orthorhombic LiB6C (Amm2), magnesium replacing lithium (MgLi), 1 in 8 | r²SCAN (remark: doubtful) | net spin magnetisation per cell 0.259 μ_B | largest atomic spin magnetic moment 0.024 μ_B
orthorhombic MnMoAs2 (Pmn2_1) | r2SCAN + spin-orbit coupling | MCA constant 0.91 MJ/m³ | magnetic anisotropy field HK 4.1 T | dimensionless magnetic hardness (κ) 1.92 | BH_max limit 61 kJ/m³ | net spin magnetization 0.55 T
α-Ga4GeO8 (C2/m), +1.5% uniaxial strain along [010] | GFN1-xTB (tight binding) | E_strained − E_unstrained 1.316 meV per atom | uniaxial stress σ (positive in tension) 2.390 GPa
P63/mcm Hf5Si3(10-10) on Ia-3 Dy2O3(110) | r2SCAN+rVV10 (remark: this method failed a lab check: work of separation) | work of separation W_sep 2.19 J/m2
monoclinic Tb2OS2 (P2_1/c) | r²SCAN | incompressibility 98 GPa
trigonal CeLi2P2 (P-3m1), at 300 K | r²SCAN | median mean free path of heat-carrying phonons 60 nm | median speed of heat-carrying phonons 2.9 km s⁻¹ | median τph (heat carriers) 20 ps
Tl2CaSnCl6 (R3) | r2SCAN+rVV10 shifted to the HSE06 gap | direct-transition absorption onset at α = 1 × 10⁴ cm⁻¹ 4.17 eV | computed E_onset − Eg 0.16 eV | direct-transition absorption onset at α = 10 × 10⁴ cm⁻¹ 4.51 eV | coefficient of direct absorption for 589 nm light 0.00 per μm | maximum theoretical PV efficiency for a 0.5-micrometer-thick absorber (direct absorption only) 0.0 %
triclinic Pb2B2O5 (P1), bismuth replacing lead (BiPb), site 1a at 0.75 0.49 0.17, in the growth that favours it most | r2SCAN with HSE06 band edges (remark: further charges may be stable) | defect formation enthalpy with the Fermi energy at midgap 0.02 eV
2H-chromium disulfide | r2SCAN+rVV10 | Vzz at the Cr nucleus -5.02 ×10²¹ V/m² | quadrupole asymmetry parameter for chromium 0.74 | Cr quadrupolar coupling constant CQ (absolute value) 18.2 MHz | highest NQR transition frequency for Cr 9.89 MHz | Vzz at the S nucleus -6.18 ×10²¹ V/m² | quadrupole asymmetry parameter for sulfur 0.07
monoclinic PtSiSb (P2_1/c) | r2SCAN shifted to the HSE06 gap | computed E_onset − Eg 0.46 eV | direct-transition absorption onset at α = 10 × 10⁴ cm⁻¹ 1.13 eV | coefficient of direct absorption for 589 nm light 39 per μm | maximum theoretical PV efficiency for a 0.5-micrometer-thick absorber (direct absorption only) 5.5 %
monoclinic AlCu (Cm) | r²SCAN | average Bader volume of Cu 16.8 Å³ | average Bader volume of Al 9.4 Å³
triclinic Cs2WO3F4 (P-1) | derived from HSE06, and from the study of self-trapping (r2SCAN+rVV10, with the carrier's self-interaction removed), with any spin-orbit correction | computed band gap (including any spin-orbit correction) minus the self-trapped hole level depth 2.13 eV